According to HSE06, hexagonal Mn2Ge in P63/mmc has a total magnetic moment per atom of 2.8 μB/atom. At the r2SCAN level, orthorhombic CaNiPt in Imma shows a total magnetic moment per atom of 0.0 μB/atom. At the EV93 level, tetragonal MoMnAs in P4/nmm (uniaxial ε_[100] = +3%, ε_⊥ = 0) shows a total magnetic moment per atom of 0.0 μB/atom. At the r2SCAN level, rhombohedral La4Ag2InAl in R-3m shows a total magnetic moment per atom of 0.1 μB/atom. At the r2SCAN level, NaLi2PS4 in I-42m shows a total magnetic moment per atom of 0.0 μB/atom. At the r2SCAN+rVV10 level, monoclinic LaSc3S6 in P21/m shows a total magnetic moment per atom of 0.0 μB/atom. At the PBEsol level, monoclinic MnCoPt2Ni2 in P2 shows a total magnetic moment per atom of 0.0 μB/atom. At the r2SCAN+rVV10 level, triclinic NaReSiO6 in P-1 shows a total magnetic moment per atom of 0.0 μB/atom. According to r2SCANh, tetragonal Li2Mg3Si2 in P42mc has a total magnetic moment per atom of 0.0 μB/atom. According to r2SCAN, tetragonal WCrNi14 in P4/mmm has a total magnetic moment per atom of 0.2 μB/atom. At the r2SCAN level, monoclinic TiV6Mo3 in P21/m shows a total magnetic moment per atom of 0.0 μB/atom. At the r2SCAN level, Ca2Cu3Zn14 in R-3m shows a total magnetic moment per atom of 0.0 μB/atom. At the r2SCAN+D4 level, rhombohedral scandium monobromide in R-3m (remark: the magnetic order is undecided) shows a total magnetic moment per atom of 0.4 μB/atom. At the r2SCAN+rVV10 level, K2PbPuS4 in P2/m shows a total magnetic moment per atom of 0.0 μB/atom. At the PBEsol level, AgCo2BO4 in I-42m (remark: not the ground state) shows a total magnetic moment per atom of 0.8 μB/atom. According to r2SCAN, triclinic RbScHBP2O9 in P-1 has a total magnetic moment per atom of 0.0 μB/atom.